DFT results

Crystal; Space group; Case; Theory; Result
triclinic Cu2PO4; P-1; at 300 kelvin; r2SCAN; "lattice thermal conductivity κL 1.6 W/mK; lattice thermal conductivity κ_pure of isotopically pure material 1.6 W/mK; κL at 100 nm grain size 1.4 W/mK; lattice contribution to the thermal diffusivity 0.63 mm²/s; CV 2.51 MJ/(m³ K)"
stannite Ag2CdSnS4; -; at 300 kelvin; r²SCAN+rVV10; "lattice thermal conductivity κL in the a direction 0.64 W/mK; lattice thermal conductivity along the b axis 0.64 W/mK; κL,c 0.42 W/mK"
double perovskite Ba2NiWO6; -; at 300 kelvin; r²SCAN+U; "lattice thermal conductivity κL 6.2 W/mK; lattice thermal conductivity κ_pure of isotopically pure material 6.3 W/mK; κL at 100 nm grain size 4.4 W/mK; lattice contribution to the thermal diffusivity 2.5 mm²/s; CV 2.53 MJ/(m³ K); anharmonic phonon linewidth as a percentage of phonon frequency (weighted by heat capacity) 1.4"
Cu2MgSiTe4; I-42m; at 300 K; r²SCAN+rVV10; "lattice thermal conductivity κL in the a direction 6.5 W/mK; lattice thermal conductivity along the b axis 6.5 W/mK; κL,c 5.2 W/mK"